Calculated properties

When Ni2SmP2 (space group I4/mmm, tetragonal) is calculated with r2SCAN, the resistivity times mean free path along worst axis is 16.5 ×10⁻¹⁶ Ω m².